1. AgNbS$_3$ (R3c): r²SCAN unit-cell volume (hexagonal axes) 619.8 Å³, number of formula units Z 6
2. In4O4I3Br (Cm): rVV10 unit cell volume 572.4 Å³, number of formula units Z 2
3. O$_4$SiSn (Cmmm): rigid-ion Morse (force field) volume of the conventional unit cell 121.0 Å³, number of atoms in the cell 12
4. Al$_2$STe (P4/mmm): GGA-PBEsol conventional cell volume 84.13 Å³, number of formula units Z 1
5. Ni$_8$TiV (Pmmm): GGA-PBEsol unit-cell volume (10 atoms) 109.7 Å³
6. O$_4$OsRb$_2$ (I4/mmm): r2SCAN+rVV10 volume of the conventional unit cell (Z = 2) 212.7 Å³, volume per atom 15.19 Å³
7. Ir$_3$Ru$_7$ (P-6m2): PET-OMat-S (machine-learned potential) volume of the unit cell (10 atoms) 139.8 Å³
8. CaO$_2$ (C2/c): GGA-PBEsol volume of the conventional unit cell (Z = 4) 149.3 Å³